Computed values

formula  space group  method  result
TiV2Mn3  P4/mmm  DFT (r2SCAN)  mean Bader basin volume (Ti) 10.6 Å³; mean Bader basin volume (V) 11.4 Å³; mean Bader basin volume (Mn) 15.5 Å³
Y3Cu3Ga  C2/m  DFT (r2SCAN)  mean Bader basin volume (Y) 17.6 Å³; mean Bader basin volume (Cu) 23.5 Å³; mean Bader basin volume (Ga) 21.3 Å³
K2Au(HF2)F4  P-1  DFT (r2SCAN)  mean Bader basin volume (K) 19.7 Å³; mean Bader basin volume (Au) 18.7 Å³; mean Bader basin volume (H) 0.9 Å³; mean Bader basin volume (F) 16.9 Å³
U2N2S  P-3m1  DFT (r2SCAN)  mean Bader basin volume (U) 17.9 Å³; mean Bader basin volume (N) 12.8 Å³; mean Bader basin volume (S) 23.5 Å³
HfMoGa  Imma  DFT (r2SCAN)  mean Bader basin volume (Hf) 15.8 Å³; mean Bader basin volume (Mo) 19.3 Å³; mean Bader basin volume (Ga) 16.6 Å³
MnScF7  P21  r2SCAN+U  mean Bader basin volume (Mn) 6.2 Å³; mean Bader basin volume (Sc) 8.2 Å³; mean Bader basin volume (F) 13.1 Å³
Ag2ScO4  C2/c  DFT (r2SCAN)  mean Bader basin volume (Ag) 13.7 Å³; mean Bader basin volume (Sc) 8.6 Å³; mean Bader basin volume (O) 11.2 Å³
NaY2PaS6  R3  r2SCAN+rVV10  mean Bader basin volume (Na) 9.5 Å³; mean Bader basin volume (Y) 14.8 Å³; mean Bader basin volume (Pa) 18.8 Å³; mean Bader basin volume (S) 32.6 Å³